At the HSE06 level, NiMgSiO₄ (space group Imma, orthorhombic) shows a unit cell volume of 260.7 Å³ and a number of formula units Z of 4.